Computed values

Within r2SCAN+rVV10, ordered La2PTe0.5Se0.5 (P2/m) is found to have a volume of 29.2 Å³/atom.